When an AgNbO₃/SrTiO₃ heterostructure (substrate: SrTiO₃(001)) is calculated with a dielectric-dependent hybrid + spin-orbit coupling (remark: this method failed a lab check: barrier for electrons), the ΔEc (SrTiO₃ relative to AgNbO₃) is 0.667 eV. When an In0.125Al0.875P0.1875Sb0.8125/Ga0.1875Al0.8125Sb heterostructure (substrate: Ga0.1875Al0.8125Sb(110)) is calculated with HSE06 + spin-orbit coupling, the ΔEc (Ga0.1875Al0.8125Sb relative to In0.125Al0.875P0.1875Sb0.8125) is 0.172 eV, the ΔEv (In0.125Al0.875P0.1875Sb0.8125 relative to Ga0.1875Al0.8125Sb) is -0.120 eV, the computed energy gap of In₀.₁₂₅Al₀.₈₇₅P₀.₁₈₇₅Sb₀.₈₁₂₅ is 1.39 eV and the computed energy gap of Ga0.1875Al0.8125Sb is 1.44 eV. When In0.25Ga0.75As0.25Sb0.75/Al0.4375Ga0.5625Sb on InAs(001) is calculated with HSE06 + spin-orbit coupling, the ΔEc (Al₀.₄₃₇₅Ga₀.₅₆₂₅Sb relative to In₀.₂₅Ga₀.₇₅As₀.₂₅Sb₀.₇₅) is 0.657 eV, the ΔEv (In₀.₂₅Ga₀.₇₅As₀.₂₅Sb₀.₇₅ relative to Al₀.₄₃₇₅Ga₀.₅₆₂₅Sb) is 0.110 eV, the computed energy gap of In₀.₂₅Ga₀.₇₅As₀.₂₅Sb₀.₇₅ is 0.347 eV and the computed energy gap of Al₀.₄₃₇₅Ga₀.₅₆₂₅Sb is 1.11 eV. We ran HSE06 + spin-orbit coupling on Si0.65625Ge0.34375/Si0.1875Ge0.8125 on Si0.46875Ge0.53125(110) and found that its ΔEc (Si₀.₁₈₇₅Ge₀.₈₁₂₅ relative to Si₀.₆₅₆₂₅Ge₀.₃₄₃₇₅) is 0.226 eV, its ΔEv (Si₀.₆₅₆₂₅Ge₀.₃₄₃₇₅ relative to Si₀.₁₈₇₅Ge₀.₈₁₂₅) is -0.424 eV, its computed energy gap of Si₀.₆₅₆₂₅Ge₀.₃₄₃₇₅ is 0.994 eV and its computed energy gap of Si₀.₁₈₇₅Ge₀.₈₁₂₅ is 0.796 eV. We ran a dielectric-dependent hybrid + spin-orbit coupling on LaGaO3/NaSbO3 on LaGaO3(001) (remark: this method failed a lab check: barrier for electrons) and found that its ΔEc (NaSbO₃ relative to LaGaO₃) is -3.09 eV. When Si0.59375Ge0.40625/Si on Si(001) is calculated with HSE06 + spin-orbit coupling, the ΔEc (Si relative to Si₀.₅₉₃₇₅Ge₀.₄₀₆₂₅) is -0.137 eV, the ΔEv (Si₀.₅₉₃₇₅Ge₀.₄₀₆₂₅ relative to Si) is 0.429 eV, the computed energy gap of Si₀.₅₉₃₇₅Ge₀.₄₀₆₂₅ is 0.831 eV and the computed energy gap of Si is 1.123 eV. We ran HSE06 + spin-orbit coupling on AlSb/In0.3125Al0.25Ga0.4375As0.125Sb0.875 on AlAs0.125Sb0.875(001) and found that its ΔEc (In₀.₃₁₂₅Al₀.₂₅Ga₀.₄₃₇₅As₀.₁₂₅Sb₀.₈₇₅ relative to AlSb) is -0.408 eV, its ΔEv (AlSb relative to In₀.₃₁₂₅Al₀.₂₅Ga₀.₄₃₇₅As₀.₁₂₅Sb₀.₈₇₅) is -0.343 eV, its computed energy gap of AlSb is 1.445 eV and its computed energy gap of In₀.₃₁₂₅Al₀.₂₅Ga₀.₄₃₇₅As₀.₁₂₅Sb₀.₈₇₅ is 0.694 eV. When GaN/In0.0625Al0.25Ga0.6875N on GaN(0001) is calculated with HSE06 + spin-orbit coupling, the ΔEc (In₀.₀₆₂₅Al₀.₂₅Ga₀.₆₈₇₅N relative to GaN) is 0.109 eV, the computed energy gap of GaN is 3.223 eV and the computed energy gap of In₀.₀₆₂₅Al₀.₂₅Ga₀.₆₈₇₅N is 3.473 eV.